First-principles data

- tetragonal VNi14Si (P4/mmm, no. 123): r2SCAN meta-GGA E_hull 33 meV per atom, energy of cohesion 4.79 eV atom⁻¹, D_calc 8.83 g/cm³
- Cs2SrEuBi2 (P-4m2): r2SCAN+rVV10 E_hull 1 meV per atom, energy of cohesion 2.72 eV atom⁻¹, D_calc 5.30 g/cm³, formation energy with SOC -0.869 eV atom⁻¹
- AmTeO5 (P-1): r2SCAN meta-GGA E_hull 17 meV per atom, energy of cohesion 4.52 eV atom⁻¹, D_calc 7.79 g/cm³, formation energy with SOC -1.888 eV atom⁻¹
- triclinic C26H18Br2N2Ni (P-1, no. 2): r2SCAN+rVV10 E_hull 247 meV per atom, energy of cohesion 5.27 eV atom⁻¹, D_calc 1.78 g/cm³
- tetragonal Ra2LaAmO6 (I4/m, no. 87): r2SCAN meta-GGA E_hull 0.0 meV per atom, energy of cohesion 5.69 eV atom⁻¹, D_calc 8.63 g/cm³, formation energy with SOC -3.130 eV atom⁻¹
- triclinic La6RhGe2S14 (P1, no. 1): r2SCAN meta-GGA E_hull 1 meV per atom, energy of cohesion 5.23 eV atom⁻¹, D_calc 4.69 g/cm³
- NaLiPtO3 (P21/m): r2SCAN meta-GGA E_hull 87 meV per atom, energy of cohesion 4.15 eV atom⁻¹, D_calc 6.80 g/cm³, formation energy with SOC -1.359 eV atom⁻¹
- monoclinic Na2UZrN4 (P2/m, no. 10): r2SCAN meta-GGA E_hull 0.0 meV per atom, energy of cohesion 5.35 eV atom⁻¹, D_calc 6.45 g/cm³, formation energy with SOC -1.323 eV atom⁻¹
- rhombohedral BiAsSe3 (R3m, no. 160): r2SCAN+rVV10 E_hull 53 meV per atom, energy of cohesion 2.98 eV atom⁻¹, D_calc 6.66 g/cm³, formation energy with SOC -0.184 eV atom⁻¹
- Bi34Ir3Br37 (P1): r2SCAN+rVV10 E_hull 32 meV per atom, energy of cohesion 2.74 eV atom⁻¹, D_calc 7.29 g/cm³, formation energy with SOC -0.502 eV atom⁻¹
- rhombohedral Na2LiLaI6 (R3, no. 146): r2SCAN+rVV10 E_hull 46 meV per atom, energy of cohesion 3.21 eV atom⁻¹, D_calc 4.19 g/cm³, formation energy with SOC -1.509 eV atom⁻¹
- orthorhombic Li2Sr3Si2 (Pbcm, no. 57): r2SCAN meta-GGA E_hull 16 meV per atom, energy of cohesion 2.94 eV atom⁻¹, D_calc 2.94 g/cm³
- triclinic Co2Ti3Sb(PO4)6 (P1, no. 1): r2SCAN+U E_hull 58 meV per atom, D_calc 3.55 g/cm³, formation energy with SOC -2.485 eV atom⁻¹
- tetragonal GdYSe2F2 (P4mm, no. 99): r2SCAN meta-GGA E_hull 20 meV per atom, energy of cohesion 5.67 eV atom⁻¹, D_calc 6.79 g/cm³
- triclinic C16H14CoN2O5 (P-1, no. 2): r2SCAN+rVV10 E_hull 154 meV per atom, energy of cohesion 5.20 eV atom⁻¹, D_calc 1.75 g/cm³
- tetragonal Cs2TaBr5Cl (I4mm, no. 107): r2SCAN+rVV10 E_hull 0.0 meV per atom, energy of cohesion 3.72 eV atom⁻¹, D_calc 4.86 g/cm³, formation energy with SOC -1.647 eV atom⁻¹
- cubic K2TlRhF6 (Fm-3m, no. 225): r2SCAN meta-GGA E_hull 74 meV per atom, energy of cohesion 3.78 eV atom⁻¹, D_calc 4.50 g/cm³, formation energy with SOC -2.313 eV atom⁻¹
- ZrSe2 (I4/m): r2SCAN+rVV10 E_hull 92 meV per atom, energy of cohesion 5.27 eV atom⁻¹, D_calc 4.57 g/cm³; vs measured: ZrSe2 (P-3m1): cohesive energy 5.09 eV per atom (heats of formation), density 5.47 g/cm³
- monoclinic ordered Ta0.5Nb0.5O2 (C2/m, no. 12): r2SCAN meta-GGA E_hull 58 meV per atom, energy of cohesion 7.11 eV atom⁻¹, D_calc 6.90 g/cm³, formation energy with SOC -2.820 eV atom⁻¹
- tetragonal BeCN2 (I-42d, no. 122): r2SCAN meta-GGA E_hull 61 meV per atom, energy of cohesion 5.78 eV atom⁻¹, D_calc 2.16 g/cm³
- monoclinic Hg2TcI8 (C2/m, no. 12): r2SCAN+rVV10 E_hull 47 meV per atom, energy of cohesion 2.03 eV atom⁻¹, D_calc 5.93 g/cm³, formation energy with SOC -0.227 eV atom⁻¹
- NaCl-type HoPo: r2SCAN+rVV10 (remark: One compound that might be among its lowest competing phases, Ho8Po3 (structure by analogy, space group C2/m, with 44 atoms in its primitive cell), went uncalculated, so the energy above the hull may be too low) E_hull 81 meV per atom
- Mn5Ti(PO4)6 (P1): r2SCAN+U E_hull 37 meV per atom, D_calc 3.38 g/cm³
- monoclinic KTlSiSe3 (C2/m, no. 12): r2SCAN+rVV10 E_hull 0.0 meV per atom, energy of cohesion 3.54 eV atom⁻¹, D_calc 4.77 g/cm³, formation energy with SOC -0.818 eV atom⁻¹
- rhombohedral AgBiS2 (R-3m, no. 166): r2SCAN meta-GGA E_hull 10 meV per atom, energy of cohesion 3.08 eV atom⁻¹, D_calc 7.11 g/cm³, formation energy with SOC -0.232 eV atom⁻¹; vs measured: AgBiS2 (matildite, P-3m1): density 6.9 g/cm³ (specific gravity of mineral); AgBiS2 (phase not stated): formation enthalpy -118.6 kJ/mol (298 K, EMF)
- orthorhombic Cu2CdGeS4: r2SCAN meta-GGA E_hull 0.0 meV per atom, energy of cohesion 3.59 eV atom⁻¹, D_calc 4.62 g/cm³; vs measured: density 4.6 g/cm³ (orthorhombic, from X-ray cell)
- orthorhombic Sr2YCu2CoO7 (Fmmm, no. 69): r2SCAN+U E_hull 13 meV per atom, D_calc 5.57 g/cm³
- rhombohedral SrU(BO3)2 (R-3, no. 148): r2SCAN+U E_hull 42 meV per atom, D_calc 5.47 g/cm³
- tetragonal NaInPo2 (I4/mcm, no. 140): r2SCAN+rVV10 E_hull 0.0 meV per atom, energy of cohesion 2.73 eV atom⁻¹, D_calc 7.00 g/cm³, formation energy with SOC -0.494 eV atom⁻¹
- Ca2Hf3O8 (C2/m): r2SCAN meta-GGA E_hull 62 meV per atom, energy of cohesion 7.16 eV atom⁻¹, D_calc 6.75 g/cm³, formation energy with SOC -3.624 eV atom⁻¹
- monoclinic ordered Rb0.4Na0.6Br (C2/m, no. 12): r2SCAN+rVV10 E_hull 24 meV per atom, energy of cohesion 3.10 eV atom⁻¹, D_calc 3.35 g/cm³
- triclinic MnH2Br4 (P-1, no. 2): r2SCAN+U+rVV10 E_hull 29 meV per atom, D_calc 3.81 g/cm³